First-principles data

Crystal  Symmetry  Case  Method  Result
MnTl2GeTe4  No. 121  -  r2SCAN+rVV10  entropy of lattice vibrations at 50 K 107.2 J/(mol K); entropy of lattice vibrations at 100 K 208.0 J/(mol K); entropy of lattice vibrations at 200 K 332.0 J/(mol K); entropy of lattice vibrations at 298 K 408.8 J/(mol K); entropy of lattice vibrations at 600 K 546.4 J/(mol K); entropy of lattice vibrations at 1000 K 648.0 J/(mol K)
In2Ba7SbN2  No. 65  -  r2SCAN+rVV10  energy above the hull (EAH) 38 meV per atom; E_coh per atom 3.57 eV per atom; DOS at E_F 0.31 per eV per atom; band-structure Sommerfeld coefficient γ_band 8.9 mJ/(mol K²); calculated density 5.56 g/cm³; formation enthalpy with spin-orbit coupling -0.799 eV per atom
Ga3Nb2Sc4C3  No. 15  -  r²SCAN  energy above the hull (EAH) 28 meV per atom; E_coh per atom 5.74 eV per atom; DOS at E_F 0.37 per eV per atom; band-structure Sommerfeld coefficient γ_band 10.6 mJ/(mol K²); calculated density 5.29 g/cm³
Sc2InYN4  R-3m  -  PET-OMAD-S (machine-learned potential)  298.15 K entropy 153.76 J/(mol K)
Mo2Cs3Br9  No. 194  -  r2SCAN+U+rVV10  entropy of lattice vibrations at 50 K 146 J/(mol K); entropy of lattice vibrations at 100 K 314 J/(mol K); entropy of lattice vibrations at 200 K 528 J/(mol K); entropy of lattice vibrations at 298 K 662 J/(mol K); entropy of lattice vibrations at 600 K 902 J/(mol K); entropy of lattice vibrations at 1000 K 1079 J/(mol K)
FeY  No. 62  -  r²SCAN  energy above the hull (EAH) 124 meV per atom; E_coh per atom 4.28 eV per atom; DOS at E_F 0.76 per eV per atom; band-structure Sommerfeld coefficient γ_band 3.56 mJ/(mol K²); calculated density 5.44 g/cm³
Ir3Sc5  No. 12  -  r²SCAN  energy above the hull (EAH) 29 meV per atom; E_coh per atom 6.08 eV per atom; DOS at E_F 0.66 per eV per atom; band-structure Sommerfeld coefficient γ_band 12.48 mJ/(mol K²); calculated density 8.63 g/cm³; formation enthalpy with spin-orbit coupling -0.881 eV per atom
RhLa2  No. 62  -  r²SCAN  energy above the hull (EAH) 4 meV per atom; E_coh per atom 5.05 eV per atom; DOS at E_F 0.80 per eV per atom; band-structure Sommerfeld coefficient γ_band 5.67 mJ/(mol K²); calculated density 7.41 g/cm³
Fe2ErB2  No. 139  -  PBEsol+DMFT  electronic heat capacity coefficient 22.170 mJ/(mol K²)
PtSr2  No. 58  -  r²SCAN  energy above the hull (EAH) 12 meV per atom; E_coh per atom 3.79 eV per atom; DOS at E_F 0.26 per eV per atom; band-structure Sommerfeld coefficient γ_band 1.83 mJ/(mol K²); calculated density 5.44 g/cm³; formation enthalpy with spin-orbit coupling -0.650 eV per atom
TiO  P-62m  +1.5% biaxial strain in the (0001) plane  PBEsol+DMFT  electronic heat capacity coefficient 0.624 mJ/(mol K²)
CrGaSe3  No. 36  -  r2SCAN+rVV10  isochoric molar heat capacity at 50 K 34.5 J/(mol K); isochoric molar heat capacity at 100 K 76.0 J/(mol K); isochoric molar heat capacity at 200 K 108.0 J/(mol K); isochoric molar heat capacity at 298 K 116.5 J/(mol K); isochoric molar heat capacity at 600 K 122.5 J/(mol K); isochoric molar heat capacity at 1000 K 124.0 J/(mol K)
B2AsP  No. 115  -  PBEsol  softest optical mode frequency at q = 0 (negative if unstable) 245.0 cm^-1; directionally averaged linear coefficient of thermal expansion (CTE) at 300 K 3.371 ×10⁻⁶ K⁻¹; CTE perpendicular to c at 300 K 3.297 ×10⁻⁶ K⁻¹; linear expansion coefficient α_∥c at 300 K 3.519 ×10⁻⁶ K⁻¹; mode-averaged Grüneisen parameter at T = 300 K 0.742; molar heat capacity at constant pressure and 300 K 63.96 J/(mol K)
PuHgI2  No. 160  -  r2SCAN+rVV10  energy above the hull (EAH) 136 meV per atom; E_coh per atom 2.78 eV per atom; DOS at E_F 0.35 per eV per atom; band-structure Sommerfeld coefficient γ_band 3.28 mJ/(mol K²); calculated density 7.73 g/cm³; formation enthalpy with spin-orbit coupling -0.874 eV per atom
CuRhLa2B2N2  No. 115  -  PBEsol+DMFT  electronic heat capacity coefficient 7.208 mJ/(mol K²)
GaIr5  No. 65  -  r²SCAN  energy above the hull (EAH) 81 meV per atom; E_coh per atom 6.48 eV per atom; DOS at E_F 0.84 per eV per atom; band-structure Sommerfeld coefficient γ_band 11.82 mJ/(mol K²); calculated density 20.05 g/cm³; formation enthalpy with spin-orbit coupling -0.066 eV per atom